Calculated properties

Ag₄ZrSe₄ [I-42m], p-type conduction by HSE06 + spin-orbit coupling -> peak τ-scaled power factor σS²/τ at 300 K under the constraint abs(S) ≥ 100 μV K⁻¹ 10 ×10¹⁰ W/(m K² s)
Pb8S5Se3 [P-1], Bi substituting for Se (site 1 of 2), 1 in 6 by PBEsol (remark: doubtful) -> cell spin magnetic moment 0.161 Bohr magnetons, max. atomic spin moment ms 0.037 Bohr magnetons
La₄FeO₈ [Cmmm] by HSE06 -> theoretical direct band gap 3.39 eV
LiCr2AsO6 [R3] by HSE06 -> size of the largest magnetic moment inside any chromium atomic sphere 2.51 Bohr magnetons
C₉H₇ClF₃NO₄S [P-1] by r²SCAN+rVV10 -> bulk modulus B 12 GPa
MgNiAl₂O₆ [R-3] by r²SCAN -> mass per unit volume 4.38 g cm⁻³, E_compound − E_competing phases 93 meV per atom, atomisation energy per atom 5.51 eV/atom
Ag₃NbS₄ [P-43m], at T = 300 K by r²SCAN+rVV10 -> phonon frequency below which 50% of the heat is carried for a grain size of 100 nm 25 cm⁻¹, phonon frequency below which 90% of the heat is carried for a grain size of 100 nm 53 cm⁻¹
YPdAu2 [Fmmm] by r²SCAN -> N(EF) with SOC 0.34 per eV per atom
SnTeSe₄ [P2/m], electrons as charge carriers by r²SCAN + spin-orbit coupling (remark: The undoped crystal's own electrons and holes change the coefficient by 10 μV/K or more up to 10¹⁹ per cm³ at 300 K, up to 10²⁰ at 600 K and up to 10²⁰ at 900 K, and the second set's often at heavier doping and lower temperature too. Those values, of which some even have their sign reversed, hang on the overlap, and on giving electrons and holes the same relaxation time. r2SCAN can close a real gap. HSE06 gives these bands a gap of 0.22 eV) -> maximum power factor divided by relaxation time at 300 K 2.6 ×10¹⁰ W/(m K² s), maximum power factor divided by relaxation time at 600 K 9.8 ×10¹⁰ W/(m K² s), maximum power factor divided by relaxation time at 900 K 20 ×10¹⁰ W/(m K² s)
Gd₃TaO₇ [Pnma] by r²SCAN -> theoretical band-gap energy 3.86 eV
P4/nmm BiOF(001)/P4/nmm BiOCl(001) by r²SCAN+rVV10 with HSE06 band edges -> VBM of BiOF relative to BiOCl 0.462 eV, CBM of BiOF relative to BiOCl 1.30 eV
ZnCr2N3 [Immm], (130) surface by r²SCAN -> surface energy σ 1.07 J m⁻²
Sr₂CoPtN [P4/mmm] by r²SCAN -> density of electronic states at εF 0.035 per eV per atom
Mg₆Cu₁₆Si₇ [Fm-3m] by r²SCAN -> mean Bader basin volume V_Bader of Mg 6.4 Å3, mean Bader basin volume V_Bader of Cu 14.8 Å3, mean Bader basin volume V_Bader of Si 16.2 Å3
BiSbTe [Pnma] by HSE06 + spin-orbit coupling -> ratio of a-axis electrical conductivity to relaxation time at 300 K without doping 7.1 ×10¹⁸ per Ω m s, ratio of a-axis electrical conductivity to relaxation time at 600 K without doping 12 ×10¹⁸ per Ω m s, ratio of a-axis electrical conductivity to relaxation time at 900 K without doping 19 ×10¹⁸ per Ω m s, intrinsic b-axis conductivity normalised by the relaxation time τ at 300 K 12 ×10¹⁸ per Ω m s, intrinsic b-axis conductivity normalised by the relaxation time τ at 600 K 22 ×10¹⁸ per Ω m s, intrinsic b-axis conductivity normalised by the relaxation time τ at 900 K 34 ×10¹⁸ per Ω m s
CoTeMoO₆, neutral vacant cobalt site (Va_{Co}) in a sheet, 36 atoms per supercell by r²SCAN+rVV10 (remark: not the ground state) -> cell spin magnetic moment 11 Bohr magnetons, max. atomic spin moment ms 2.950 Bohr magnetons
amorphous AlN (atomic ratio Al:N = 50:50), zirconium substituting for aluminum (Zr_{Al}) by HSE06 (remark: this method missed its lab check in oxides; a learned potential made the glass; only 3 of 6 sites gave a value; often inside a band) -> σ[ε_vert(+1→0) − E_VBM] over sites 0.22 eV
pyrochlore bismuth platinate, electrons as charge carriers by r²SCAN + spin-orbit coupling (remark: The undoped crystal's own electrons and holes change the coefficient by 10 μV/K or more up to 10¹⁸ per cm³ at 600 K and up to 10²⁰ at 900 K, and the second set's often at heavier doping and lower temperature too. Those values, of which some even have their sign reversed, hang on the gap, and on giving electrons and holes the same relaxation time. r2SCAN usually makes a gap too narrow. HSE06 gives these bands a gap of 1.83 eV) -> S at carrier concentration 1e+18 cm⁻³ and T = 600 K -591 uV/K, S at carrier concentration 1e+19 cm⁻³ and T = 600 K -616 uV/K, S at carrier concentration 1e+20 cm⁻³ and T = 600 K -421 uV/K, S at carrier concentration 1e+21 cm⁻³ and T = 600 K -224 uV/K
Sc₄Sb₂O [I4/mmm] by r²SCAN -> E_form -1.57 eV/atom
HfNbMo4 [F-43m] by r²SCAN -> optical absorption per unit volume of a small spherical particle in water between 400 and 700 nm 7.7 μm²/μm³, optical absorption per unit volume of a small spherical particle in water between 700 and 1350 nm 2.5 μm²/μm³
Cu₂HgGeTe₃S [Cm] by r²SCAN + spin-orbit coupling (remark: The undoped crystal's own electrons and holes change the coefficient by 10 μV/K or more up to 10²⁰ per cm³ at 300 K, up to 10²⁰ at 600 K and up to 10²⁰ at 900 K, and the second set's often at heavier doping and lower temperature too. Those values, of which some even have their sign reversed, hang on the overlap, and on giving electrons and holes the same relaxation time. r2SCAN can close a real gap. HSE06 gives these bands a gap of 0.27 eV) -> smallest eigenvalue of the σ/τ tensor at zero doping and 300 K 3.0 ×10¹⁸ per Ω m s, smallest eigenvalue of the σ/τ tensor at zero doping and 600 K 4.4 ×10¹⁸ per Ω m s, smallest eigenvalue of the σ/τ tensor at zero doping and 900 K 6.7 ×10¹⁸ per Ω m s
Al₂VCl₈ [C2/c] by r²SCAN+U+rVV10 -> average spin moment per V atom including induced moments 3 Bohr magnetons
BaPd4BiP2 [P4/mmm] by r²SCAN -> position of the reflectivity dip 480 nm, minimum reflectance of the dip 39 %
YV6Sn4Ge2 [P6/mmm] by r²SCAN -> density of electronic states at εF 0.46 per eV per atom